Computed values

- Ti6Pb2O (space group P-3m1, trigonal): r2SCAN log moment slope with log volume 7.53, hydrostatic bulk modulus 115 GPa
- Ni7Pt5 (space group P2): r2SCAN log moment slope with log volume 0.74, hydrostatic bulk modulus 217 GPa